Computed values

[r2SCAN+rVV10] Na2AlF5 in P4/mmm: density = 2.70 g/cm³, cohesive energy = 4.70 eV/atom
[r2SCAN+rVV10] Ba2SbF2 in I4/mmm: energy of formation = -3.0 eV/atom
[HSE06] Pb3PO2F7 in Amm2: calculated band gap = 5.8 eV
[r2SCAN+U] NaCo4O5 in Pm: density = 5.89 g/cm³
[r2SCAN] MnFeSi in Pnma: energy of formation = -0.2 eV/atom
[r2SCAN] CaMgTl in P-62m: volume = 27 Å³/atom
[optB88-vdW] Zr6C2PN in R3: volume = 16 Å³/atom
[PBEsol] IrRh in P4/mmm: density of states within about 0.4 eV of the Fermi level = 1.145 states/eV per atom, shear modulus (Hill average) = 209.2 GPa, Young's modulus (Hill average) = 522.2 GPa, highest zone-centre vibration of the computed cell = 229.4 cm⁻¹, energy of mixing from Ir and Rh in the Fm-3m structure = -18.22 meV/atom, Poisson's ratio (Hill average) = 0.248